Calculated properties

AM05 gives N3 Ta1 Ti1 V1 (Imm2) a volume of the conventional unit cell of 114.1 Å³, a number of formula units Z of 2 and a volume per atom of 9.507 Å³.
r²SCAN+rVV10 gives As1 Be1 Cs1 (P$\bar{6}$m2) a volume of the conventional unit cell of 77.81 Å³, a number of atoms in the cell of 3 and a volume per atom of 25.94 Å³.
GGA-PBE gives AgO (Fm-3m) a volume of the conventional unit cell of 102.0 Å³ and a number of atoms in the cell of 8.
r²SCAN+rVV10 gives Br5 Cl1 Li2 Re1 (P1) (remark: not the ground state) a volume of the conventional unit cell of 222.6 Å³, a number of atoms in the cell of 9 and a volume per atom of 24.73 Å³.
GGA-PBEsol gives Fe5 In4 Mn1 (P4/mmm) a volume of the conventional unit cell of 145.2 Å³ and a number of formula units Z of 1.
r²SCAN+D4 predicts that Hf1 Po4 Te1 (Cmcm) has a volume of the conventional unit cell (24 atoms) of 884.2 Å³.
r²SCAN predicts that O3-type NaCrS$_{2}$ has a volume of the conventional unit cell (hexagonal axes, Z = 3) of 214.3 Å³ and a volume per atom of 17.86 Å³.
GGA-PBEsol gives Mn2SSe (C2/m) a volume of the conventional unit cell of 137.4 Å³, a number of formula units Z of 2 and a volume per atom of 17.18 Å³.
r²SCAN gives O3 W1 (Pbcm) a volume of the conventional unit cell (16 atoms) of 223.4 Å³.
r²SCAN gives Ca1 Cu3 Ge2 O12 Si2 (C2/m) a volume of the conventional unit cell of 354.8 Å³ and a number of atoms in the cell of 40.
GGA-PBEsol gives Hg1 Mg3 S2 Te2 (P3m1) a volume of the conventional unit cell (8 atoms) of 223.7 Å³.
GGA-PBEsol predicts that Bi2 Ge1 Se2 Te2 (R$\bar{3}$m) has a volume of the conventional unit cell (hexagonal axes) of 576.5 Å³ and a number of formula units Z of 3.